Formula  Space group  System  Functional  (11-20) out-of-plane strain [%]
CsRbLiRhBr6  P3m1  under biaxial strain of +3% in the (11-20) plane  DFT-r2SCAN  -0.958
Pt3Au2  P-3m1  +3% biaxial strain in the (11-20) plane  DFT-r2SCAN  -2.469